DFT results

B2CO (space group Pmn2_1, No. 31) | AFQMC on cohesion (against r²SCAN) | AFQMC correction to the cohesive energy: -0.10 eV per atom